DFT results

r²SCAN+rVV10 shifted to the HSE06 gap run on trigonal CsAu3S2 [P-3m1, #164] finished: theoretical excess of the optical onset over the energy gap = 0.09 eV, direct absorption onset at α = 10 μm⁻¹ = 3.26 eV, optical absorption coefficient for vertical transitions at a wavelength of 589 nm = 0.00 per μm, limiting efficiency of a 0.5-micrometre-thick solar cell based on the direct absorption spectrum = 8.2 %
r²SCAN+rVV10 shifted to the HSE06 gap run on orthorhombic AgScNpSe4 [Imma, #74] finished: theoretical excess of the optical onset over the energy gap = 0.18 eV, direct absorption onset at α = 10 μm⁻¹ = 2.36 eV, optical absorption coefficient for vertical transitions at a wavelength of 589 nm = 2.9 per μm, limiting efficiency of a 0.5-micrometre-thick solar cell based on the direct absorption spectrum = 21.0 %
r²SCAN shifted to the HSE06 gap run on orthorhombic Li2AcPO [Cmcm, #63] finished: theoretical excess of the optical onset over the energy gap = 0.47 eV, direct absorption onset at α = 10 μm⁻¹ = 3.04 eV, optical absorption coefficient for vertical transitions at a wavelength of 589 nm = 2.6 per μm, limiting efficiency of a 0.5-micrometre-thick solar cell based on the direct absorption spectrum = 18.7 %
r²SCAN+rVV10 shifted to the HSE06 gap run on orthorhombic InI2F [Immm, #71] finished: theoretical excess of the optical onset over the energy gap = 0.69 eV, direct absorption onset at α = 10 μm⁻¹ = 3.41 eV, optical absorption coefficient for vertical transitions at a wavelength of 589 nm = 0.00 per μm, limiting efficiency of a 0.5-micrometre-thick solar cell based on the direct absorption spectrum = 6.4 %
r²SCAN+rVV10 shifted to the HSE06 gap run on AgUI6 [P-31m] finished: theoretical excess of the optical onset over the energy gap = 0.11 eV, direct absorption onset at α = 10 μm⁻¹ = 1.80 eV, optical absorption coefficient for vertical transitions at a wavelength of 589 nm = 7.8 per μm, limiting efficiency of a 0.5-micrometre-thick solar cell based on the direct absorption spectrum = 29.6 %
r²SCAN+U shifted to the HSE06 gap run on Fe9Al15O32 [C2] finished: theoretical excess of the optical onset over the energy gap = 1.37 eV, direct absorption onset at α = 10 μm⁻¹ = 5.70 eV, optical absorption coefficient for vertical transitions at a wavelength of 589 nm = 0.060 per μm, limiting efficiency of a 0.5-micrometre-thick solar cell based on the direct absorption spectrum = 4.4 %
r²SCAN+rVV10 shifted to the HSE06 gap run on monoclinic InRuI6 [C2, #5] finished: theoretical excess of the optical onset over the energy gap = 0.03 eV, direct absorption onset at α = 10 μm⁻¹ = 1.48 eV, optical absorption coefficient for vertical transitions at a wavelength of 589 nm = 8.3 per μm, limiting efficiency of a 0.5-micrometre-thick solar cell based on the direct absorption spectrum = 32.2 %
r²SCAN+rVV10 shifted to the HSE06 gap run on monoclinic Rb3PmSb2Te6 [C2/m, #12] (remark: 4f levels left out) finished: theoretical excess of the optical onset over the energy gap = 0.12 eV, direct absorption onset at α = 10 μm⁻¹ = 2.13 eV, limiting efficiency of a 0.5-micrometre-thick solar cell based on the direct absorption spectrum = 19.9 %
r²SCAN shifted to the HSE06 gap run on rhombohedral LiZn4P3 [R-3m, #166] finished: theoretical excess of the optical onset over the energy gap = 1.07 eV, direct absorption onset at α = 10 μm⁻¹ = 2.47 eV, optical absorption coefficient for vertical transitions at a wavelength of 589 nm = 0.41 per μm, limiting efficiency of a 0.5-micrometre-thick solar cell based on the direct absorption spectrum = 9.7 %
r²SCAN+U+rVV10 shifted to the HSE06 gap run on orthorhombic K2MoBr4F2 [Fmmm, #69] finished: theoretical excess of the optical onset over the energy gap = 0.95 eV, direct absorption onset at α = 10 μm⁻¹ = 3.91 eV, optical absorption coefficient for vertical transitions at a wavelength of 589 nm = 0.00 per μm, limiting efficiency of a 0.5-micrometre-thick solar cell based on the direct absorption spectrum = 3.8 %
r²SCAN+rVV10 shifted to the HSE06 gap run on C15H15N3O2S [P-1] finished: theoretical excess of the optical onset over the energy gap = 0.00 eV, direct absorption onset at α = 10 μm⁻¹ = 3.29 eV, optical absorption coefficient for vertical transitions at a wavelength of 589 nm = 0.00 per μm, limiting efficiency of a 0.5-micrometre-thick solar cell based on the direct absorption spectrum = 2.4 %
r²SCAN shifted to the HSE06 gap run on AgCrTiSe4 [Ima2] finished: theoretical excess of the optical onset over the energy gap = 0.01 eV, direct absorption onset at α = 10 μm⁻¹ = 1.09 eV, optical absorption coefficient for vertical transitions at a wavelength of 589 nm = 26 per μm, limiting efficiency of a 0.5-micrometre-thick solar cell based on the direct absorption spectrum = 17.8 %